DFT results

* ZrNbN in P4/nmm: GGA-PBEsol cell volume 84.78 Å³, number of atoms in the cell 6
* Sr2CaInN in P4/mmm: HSE12s cell volume 138.9 Å³, number of formula units Z 1, volume per atom 27.77 Å³
* MnHg3 in P4/mmm: GGA-PBEsol cell volume (Z = 1) 78.46 Å³, volume per atom 19.61 Å³
* Na4(BH4)3Br in P2/c: r2SCAN+rVV10 cell volume (40 atoms) 415.6 Å³
* C7H6N4Te in P-1: r2SCAN+D3(BJ) cell volume 397.9 Å³, number of atoms in the cell 36, volume per atom 11.05 Å³
* SiC in Imm2: r²SCAN cell volume (Z = 6) 130.6 Å³
* Ca2Cu2ZnO2S2 in I4/mmm: GGA-PBEsol cell volume 254.1 Å³, number of atoms in the cell 18, volume per atom 14.12 Å³
* Sr2MgSbAs in Cmc21: r2SCAN+rVV10 cell volume (Z = 4) 623.6 Å³, volume per atom 31.18 Å³
* D019 Ti3Al: GGA-PBEsol cell volume 129.1 Å³, number of formula units Z 2
* half-Heusler MgCuBi in F-43m: GGA-PBEsol cell volume 254.5 Å³, number of atoms in the cell 12
* YZnSn in P63/mmc: r²SCAN cell volume 135.1 Å³, number of atoms in the cell 6, volume per atom 22.52 Å³
* Cu2Sb-type Mn2Sb: vdW-DF2 cell volume 110.8 Å³, number of formula units Z 2